{"compound": "orthorhombic Pb2O3 (lead sesquioxide)", "space_group": "Cmcm", "system": "hole carriers", "method": "HSE06 + SOC", "maximum PF/τ at 300 K [×10¹⁰ W/(m K² s)]": 20, "maximum PF/τ at 600 K [×10¹⁰ W/(m K² s)]": 43, "maximum PF/τ at 900 K [×10¹⁰ W/(m K² s)]": 57}
{"compound": "hexagonal CsTh2As2P(10-11) surface", "space_group": "P63mc", "method": "r²SCAN+rVV10", "remark": "may be polar", "specific surface energy [J/m2]": 1.0}
{"compound": "MgAg6Zn5", "space_group": "Immm", "method": "r2SCAN", "average partial charge on magnesium by Bader partitioning [e]": 1.59, "average partial charge on silver by Bader partitioning [e]": -0.47, "average partial charge on zinc by Bader partitioning [e]": 0.25}
{"compound": "tetragonal CdZn4O5(100) surface", "space_group": "I-4", "system": "d_slab = 3.7 Å", "method": "HSE03", "calculated minimum direct band gap [eV]": 2.529}